First-principles data

RbGa3O5 in R-3c / r2SCAN meta-GGA / cell volume V (hexagonal axes): 1245 Å³ / number of atoms in the cell: 108
Na2HfF6 (sodium hexafluorohafnate) in P-3m1 / r2SCAN0 / cell volume V (Z = 1): 128.8 Å³ / volume per atom: 14.31 Å³
Sn5Si3 in P-43m / DFT (PBE) / unit cell volume: 239.8 Å³ / number of formula units Z: 1
IrGe2 in Fm-3m / MS0 / cell volume: 204.3 Å³ / number of formula units Z: 4
Sc3InS6 in Cmc21 / DFT (PBEsol) / cell volume: 795.1 Å³ / number of atoms in the cell: 40
LiGa3 in Pm-3m / PET-MAD-S 1.6 (machine-learned potential) / unit cell volume: 65.33 Å³ / number of atoms in the cell: 4
Mn3Al3SiGe2 in Fmm2 / r2SCAN meta-GGA / cell volume V (36 atoms): 448.4 Å³
CuAu-ordered Ga2PAs / DFT (PBE) / unit cell volume: 88.91 Å³ / number of atoms in the cell: 4 / volume per atom: 22.23 Å³
Ni2CuTe6 in C2/m / r2SCAN+D3(BJ) / unit cell volume (18 atoms): 406.3 Å³ / volume per atom: 22.57 Å³
scheelite hafnium germanate / PBE0 / volume of the unit cell (Z = 4): 247.4 Å³
Rb2CeBr2Cl4 in I4/mmm / r2SCAN+rVV10 / unit cell volume (Z = 2): 574.9 Å³ / volume per atom: 31.94 Å³
Sc3Rh2Ag in P4/mmm / DFT (PBEsol) / cell volume V (6 atoms): 103.5 Å³